Calculated properties

Task: estimate the r²SCAN+rVV10 result for Fr2SiS4 (C2/m, #12).
Answer: E(VB) − E(VB−1) 0.00 eV

Q: What does DFT (r2SCAN) give for AgTa(PO4)2 (C2/m)?
A: The E(VB) − E(VB−1) is 0.42 eV.

Task: estimate the DFT (r2SCAN) result for V2FeRuAs2 (Pm, #6).
Answer: E(VB) − E(VB−1) 0.04 eV

Task: estimate the r²SCAN+rVV10 result for K-form P4N4Cl8.
Answer: E(VB) − E(VB−1) 0.00 eV

Task: estimate the DFT (r2SCAN) result for KInSi2O6 (C2/c, #15).
Answer: E(VB) − E(VB−1) 0.00 eV

Q: What does DFT (r2SCAN) give for Li2CdGeCl6 (R3, #146)?
A: The E(VB) − E(VB−1) is 1.12 eV.

Q: What does DFT (r2SCAN) give for La2Zr2O7 (Cmc21)?
A: The E(VB) − E(VB−1) is 0.00 eV.

Task: estimate the DFT (r2SCAN) result for TlGeIO6 (P312).
Answer: E(VB) − E(VB−1) 1.06 eV